tetragonal Co8SiGe in P4/m, #83; PBEsol+DMFT; Sommerfeld parameter γ: 83.03 mJ/(mol K²)